First-principles data

At the RPBE against the same mixture level, Ca2SbF4 (P-3m1) (compare: mixture) shows an energy in RPBE above the mixture of its competing phases of 21 meV per atom.
According to RPBE against the same mixture, Sr(N$_3$)$_2$ (Fddd, orthorhombic) (compare: mixture) has an energy in RPBE above the mixture of its competing phases of 110 meV per atom.
At the RPBE against the same mixture level, In$_2$Sn$_7$ (R-3m, rhombohedral) (compare: mixture) shows an energy in RPBE above the mixture of its competing phases of 74 meV per atom.
According to RPBE against the same mixture, fluorite-type PtGa$_2$ (compare: mixture) has an energy in RPBE above the mixture of its competing phases of -28 meV per atom.